Simulation summary

Formula, Symmetry, System, Method, Remark, Result, lab value
Mg3AuAg2, P-3m1, "neutral Mg vacancy (V_Mg) (next to 7 Ag and 1 Au), 36-atom supercell, elemental reference states", PET-OMAD-S (machine-learned potential), -, E_form 1.51 eV, -
LaBO3, Cmcm, -, r²SCAN shifted to the HSE06 gap, -, refractive index extrapolated to infinite wavelength 1.81; electronic contribution to the dielectric constant 3.29; real part of the complex refractive index at 589 nm 1.83; long-wavelength birefringence 0.006; optical birefringence at 589 nm 0.006; νd 57, "LaBO3 (Pnma): refractive index 1.856 (at 589 nm, middle principal value)"
Cu2Ag4Au5, Pbam, -, r2SCAN meta-GGA, -, shortest Cu–Au distance 2.62 Å; shortest Cu–Ag distance 2.73 Å; smallest silver–silver separation d_min 2.86 Å; smallest gold–gold separation d_min 2.86 Å, -
Sc3Ru3GeAs2, P-62m, -, r2SCAN meta-GGA, -, average atomic basin volume of scandium from Bader analysis 10.3 Å3; average atomic basin volume of ruthenium from Bader analysis 19.2 Å3; average atomic basin volume of germanium from Bader analysis 14.1 Å3; average atomic basin volume of arsenic from Bader analysis 21.3 Å3, -
cubic ScAs(100)/cubic Al(100), -, -, r²SCAN+rVV10, -, work of separation per unit area 1.16 J/m^2; minimum atom–atom distance between film and substrate 2.53 Å; contact potential difference Φ(ScAs) − Φ(Al) 0.0749 eV, -
NiIr2Se5, Cmcm, -, r²SCAN+rVV10, -, nickel electric field gradient (Vzz) 6.36 ×10²¹ V/m²; Ni quadrupolar coupling constant CQ (absolute value) 24.9 MHz; highest-frequency Ni NQR line 12.6 MHz, -
RbHfF5, Cmce, Rb self-interstitial (Rb_i), r²SCAN with HSE06 band edges, further charges may be stable, ZPL energy for hole capture by the 0 charge state 7.39 eV; Franck–Condon relaxation energy on hole trapping by the 0 charge state 1.58 eV; mean phonon energy of the q → q + 1 hole-capture transition with q = 0 54 meV; crossing-point barrier for nonradiative multiphonon hole capture by the center in charge state 0 5.35 eV; photoluminescence peak energy for radiative recombination of a valence-band hole with the defect in charge state 0 5.81 eV; emission FWHM at 300 K for hole capture in charge state 0 0.78 eV, -
Hf2Zr3Zn, P4/mmm, -, r2SCAN meta-GGA, -, per-atom electron population of the occupied Hf(5d) states 3.0; DOS-weighted average of E − EF over occupied Hf 5d states -1.48 eV; per-atom electron population of the occupied Zr(4d) states 3.2; DOS-weighted average of E − EF over occupied Zr 4d states -1.50 eV; per-atom electron population of the occupied Zn(3d) states 9.9; DOS-weighted average of E − EF over occupied Zn 3d states -7.31 eV, -
(10-11)-oriented hexagonal rhodium monoboride surface, -, -, r2SCAN meta-GGA, -, surface energy per unit area 2.03 J/m^2, -
Ti12TaSn3, Pmmm, -, r2SCAN meta-GGA, -, average atomic basin volume of titanium from Bader analysis 14.3 Å3; average atomic basin volume of tantalum from Bader analysis 29.5 Å3; average atomic basin volume of tin from Bader analysis 28.9 Å3, -
ScGaGe, Cmmm, -, r2SCAN meta-GGA, -, average atomic basin volume of scandium from Bader analysis 11.4 Å3; average atomic basin volume of gallium from Bader analysis 18.9 Å3; average atomic basin volume of germanium from Bader analysis 23.2 Å3, -
C20H14ClN, P-1, -, r²SCAN+rVV10, -, mean atomic volume 10.0 Å³/atom, -
Sr2CaCu4O8, Cmmm, -, r2SCAN meta-GGA, -, worst-axis resistivity scaling figure of merit ρ0 × λ 254 ×10⁻¹⁶ Ω m², -
PtTeSe on WSe2, -, -, r²SCAN+rVV10, -, interfacial binding energy (Eb) 16.2 meV Å⁻²; interlayer distance 3.48 Å; interface dipole Δ 0.150 eV, -
defect chalcopyrite zinc selenogallate, -, "Si on the Ga site (Si_Ga), growth environment most conducive to this defect, lattice site 2c (0, 0.5, 0.25)", r²SCAN with HSE06 band edges, -, ΔEf(q = +1) with the Fermi energy at the VBM -0.93 eV; ΔEf(q = -1) with the Fermi energy at the VBM 3.98 eV, -
Ca2YAl, P4mm, -, r2SCAN meta-GGA, -, per-atom electron population of the occupied Y(4d) states 2.2; DOS-weighted average of E − EF over occupied Y 4d states -1.22 eV; per-atom electron population of the occupied Al(3p) states 2.6; DOS-weighted average of E − EF over occupied Al 3p states -1.65 eV, -
CoCu2, P21/m, -, GGA-PBEsol, not the ground state, magnetic moment per atom 0.00 μ_B/atom, -
La4IrSn, P21/m, -, r2SCAN meta-GGA, -, tin electric field gradient (Vzz) -7.71 ×10²¹ V/m²; EFG asymmetry parameter η at the Sn site 0.72, -
FePd3As2, C2/m, -, r2SCAN meta-GGA, -, formation enthalpy -0.26 eV per atom, -
(2 1 0)-oriented Ba2SnSbO6 surface, Fm-3m, -, r²SCAN+rVV10, -, surface energy per unit area 0.85 J/m^2, -
BaSrAuI, R3m, -, r²SCAN+rVV10, -, me* 0.22 m₀, -
MgAuSeI, Pmc21, -, HSEsol, without LO-TO splitting, highest optical phonon frequency at Γ 297 1/cm, -
Sc4TiCo5, P4/mmm, -, r²SCAN + SOC, -, μ₀M_spin 0.13 T, -
rubidium vanadyl phosphate (RbVO(PO4)), P212121, -, r²SCAN+U, -, electron mass parallel to the b-axis 13 m₀; electron effective mass along the c axis 18 m₀; electron effective mass along a 21 m₀, -
NdPtSn, P-62m, -, r2SCAN meta-GGA, -, formation enthalpy -1.14 eV per atom, -
BaCa4Mg, P4/mmm, -, r2SCAN meta-GGA, -, formation enthalpy 0.00 eV per atom, -
UCu2As2, P-3m1, -, PBEsol+SOC, -, DOS within ~0.4 eV of EF 0.952 states/eV per atom; largest single-site spin moment (m_max) 1.701 Bohr magnetons; maximum absolute site-resolved orbital moment m_orb 2.283 Bohr magnetons, -
LiBaPu2N4, Cmcm, -, r2SCAN meta-GGA, -, density of electronic states at εF 0.18 per eV per atom, -
Zr2RhIn, P4/mmm, -, r2SCAN meta-GGA, -, fractional change in magnetic moment per fractional change in volume 2.11; K 120 GPa, -
ZrNbIn2, P4/mmm, -, r2SCAN meta-GGA, -, bulk elastic modulus 117 GPa, -
CdZn3SeTe3, Pmm2, -, GGA-PBEsol, doubtful, mean clamped-ion dielectric constant 8.811; isotropically averaged refractive index n(λ → ∞) 2.968, -
NaFePO4, Pnma, -, HSE06 hybrid DFT, -, magnitude of the largest Fe magnetic moment within atomic spheres 3.42 Bohr magnetons, -